{"compound": "BaPdO2", "space_group": "Cmcm", "system": "at 300 K", "method": "r2SCAN", "a-axis phonon thermal conductivity κ_ph [W m-1 K-1]": 4.2, "phonon thermal conductivity along b [W m-1 K-1]": 5.8, "κ_L along c [W m-1 K-1]": 11}
{"compound": "ordered Sr2.5Ca2.5Mg", "space_group": "C2/m, No. 12", "method": "r2SCAN", "remark": "metallic, and in good metals electrons carry most of the heat", "bulk/shear modulus ratio": 2.22, "longitudinal sound velocity [km/s]": 3.43, "sound velocity v_T (shear mode) [km/s]": 1.82, "mean acoustic wave velocity [km/s]": 2.03, "Debye characteristic temperature [K]": 171, "κ_L,min [W m-1 K-1]": 0.31}